Computed values

We ran r²SCAN on RuNb2O6 (I4/mmm) and found that its density is 7.09 g/cm³, its energy above competing phases is 354 meV/atom, its cohesive energy is 6.11 eV/atom and its states at Fermi level is 0.25 per eV per atom.
When LaYRhPd (F-43m) is calculated with r²SCAN, the mean Bader charge (La) is 1.35 e, the mean Bader charge (Y) is 1.63 e, the mean Bader charge (Rh) is -1.62 e and the mean Bader charge (Pd) is -1.36 e.
When langasite-type La3Ga5SnO14 is calculated with r²SCAN (remark: has imaginary modes), the most imaginary phonon frequency is -20 cm-1 and the highest phonon frequency is 756 cm-1.
We ran r²SCAN on Sm2Zn(SO4)2(TeO3)2 (P-1) (at 300 K) and found that its cubic forces at classical thermal displacements percent of harmonic is 13.
We ran r²SCAN on ThTa2O7 (C2/m) and found that its energy above hull is 0.0 meV/atom, its cohesive energy is 7.61 eV/atom, its density is 9.37 g/cm³ and its formation energy with spin-orbit coupling is -3.435 eV/atom.
We ran r²SCAN on Mn2CrVSe6 (R3) and found that its energy of formation is -0.82 eV/atom.
When Ag5Au4Sn (C2/m) is calculated with r²SCAN, the field gradient Vzz (Sn) is 3.70 ×10²¹ V/m² and the field gradient's asymmetry (Sn) is 0.21.
We ran TM on Cs3SF (Pm-3m) and found that its hole mass (harmonic mean over directions) is 0.866 m_e and its median energy of the optical transitions is 5.927 eV.
When CaMnCl6 (R-3) is calculated with LDA, the shear modulus (Hill average) is 16.81 GPa, the Young's modulus (Hill average) is 44.53 GPa, the elastic constant C11 is 66.15 GPa, the elastic constant C12 is 27.34 GPa, the elastic constant C13 is 31.64 GPa and the elastic constant C33 is 67.08 GPa.
We ran r²SCAN on TiFeIrAl (F-43m) and found that its mean on site force constant (Ti) is 240 N/m, its mean on site force constant (Fe) is 190 N/m, its mean on site force constant (Ir) is 287 N/m and its mean on site force constant (Al) is 181 N/m.
When C16H14N2O10 (P-1) is calculated with r2SCAN+rVV10 shifted to the HSE06 gap, the onset of direct absorption at 10 per μm is 3.64 eV, the direct absorption at 589 nm is 0.00 per μm and the efficiency of an ideal solar cell 0.5 μm thick by direct absorption is 2.4 %.
When VRhZn (P4/nmm) ((001) in-plane biaxial strain of -3%, no out-of-plane cell relaxation) is calculated with r²SCAN, the lowest optical phonon at the zone centre (negative if imaginary) is 104.3 cm⁻¹.
We ran r²SCAN on Sc3TaRh4 (P4/mmm) and found that its states at Fermi level with spin-orbit coupling is 0.58 per eV per atom and its cohesive energy with spin-orbit coupling is 5.95 eV/atom.
When Ba2Zn2I (R-3m) is calculated with r2SCAN+rVV10, the nearest neighbours (Zn–Zn) is 2.66 Å, the nearest neighbours (Ba–Zn) is 3.42 Å and the nearest neighbours (Ba–I) is 3.66 Å.
When Na2Cr2O7·2H2O (P21) is calculated with r²SCAN, the mean electron mass is 43.00 m_e.
When C15H11F3N2O2Pd (Cc) is calculated with HSE, the calculated band gap is 3.26 eV.